First-principles data

β-molybdenum disilicide, shear strain of +5.4% between the [1-100] and [0001] directions by HSE06 -> calculated bandgap 0.44 eV